Calculated properties

Calculations on Cu3Au-type Ni3In (under uniaxial strain of +2% in the [110] direction, other dimensions fixed) with PBEsol (remark: without LO-TO splitting) yield a maximum zone-center phonon frequency (no LO-TO splitting) of 250 1/cm.